First-principles data

Compound; Symmetry; Method; Unit cell volume (Z = 2) [Å³]
Pd5Hf; Cmmm; DFT (r2SCAN); 186.7